Simulation summary

KVO3 in Pbcm was studied in DFT (PBE), where its volume of the conventional unit cell (Z = 4) equals 336.4 Å³.
Within DFT (r2SCAN), Ta4Pd in #69 is found to have a volume of the conventional unit cell (Z = 4) of 346.6 Å³.
Within DFT (PBEsol), Co2ZnSi2 in #127 is found to have a volume of the conventional unit cell (10 atoms) of 114.2 Å³.
Within SevenNet-l3i5 (machine-learned potential), Hf4Ta4MnFe7 in #215 is found to have a volume of the conventional unit cell (Z = 1) of 237.1 Å³ and a volume per atom of 14.82 Å³.
PbHgSSe in P3m1 was studied in PET-OMat-S (machine-learned potential), where its volume of the conventional unit cell equals 134.8 Å³, its number of atoms in the cell equals 4 and its volume per atom equals 33.69 Å³.
Ta3NbMo2C6 in #156 was studied in DFT (r2SCAN), where its volume of the conventional unit cell equals 130.6 Å³ and its number of formula units Z equals 1.
Within DFT (r2SCAN), RbCsAg2Te2 in #12 is found to have a volume of the conventional unit cell (12 atoms) of 433.9 Å³.
Within DFT (r2SCAN), Ni5Al2Si in #55 is found to have a volume of the conventional unit cell of 177.4 Å³ and a number of atoms in the cell of 16.
CuAg2C3N3SeS2 in Cm was studied in DFT (LDA), where its volume of the conventional unit cell equals 477.2 Å³ and its number of formula units Z equals 2.
Within PBE+D3, chalcopyrite AgInS2 in I-42d is found to have a volume of the conventional unit cell (Z = 4) of 388.3 Å³ and a volume per atom of 24.27 Å³.
Within hybrid DFT (HSE06), rocksalt aluminum nitride is found to have a volume of the conventional unit cell (8 atoms) of 65.44 Å³.
Within rMS-RPBEl, In3Se2S2 in #74 is found to have a volume of the conventional unit cell (Z = 4) of 745.5 Å³.
Within DFT (r2SCAN), Hg6TlIn4 in #123 is found to have a volume of the conventional unit cell (11 atoms) of 298.5 Å³.
AgMgN in #194 was studied in DFT (r2SCAN), where its volume of the conventional unit cell equals 85.25 Å³ and its number of atoms in the cell equals 6.
Within DFT (r2SCAN), TiVSi4 in F222 is found to have a volume of the conventional unit cell of 317.2 Å³ and a number of formula units Z of 4.
Within r2SCAN+U, NaAg3PbNiO6 in #149 is found to have a volume of the conventional unit cell (Z = 1) of 163.3 Å³.
Hf2SSe3 in #156 was studied in PBE+D3(BJ) (remark: doubtful), where its volume of the conventional unit cell equals 141.2 Å³ and its number of formula units Z equals 1.
Ta3V in Pmm2 was studied in DFT (r2SCAN), where its volume of the conventional unit cell (36 atoms) equals 618.5 Å³.
MgCdBe2Se4 in P3m1 was studied in WC, where its volume of the conventional unit cell equals 174.0 Å³, its number of formula units Z equals 1 and its volume per atom equals 21.75 Å³.
tin disulfide (SnS2) in #227 was studied in DFT (LDA), where its volume of the conventional unit cell (Z = 16) equals 1077 Å³.
Within DFT (PBEsol), Co5Pt4Ni4 in #87 is found to have a volume of the conventional unit cell of 312.2 Å³ and a number of atoms in the cell of 26.
L12 Ni3Ga was studied in DFT (r2SCAN), where its volume of the conventional unit cell equals 44.32 Å³ and its number of formula units Z equals 1.
cerium(III) vanadium(III) oxide (CeVO3) in #62 was studied in DFT (r2SCAN), where its volume of the conventional unit cell (20 atoms) equals 237.6 Å³ and its volume per atom equals 11.88 Å³.
Within EAM (force field), gold (Au) is found to have a volume of the conventional unit cell of 71.62 Å³, a number of atoms in the cell of 4 and a volume per atom of 17.91 Å³.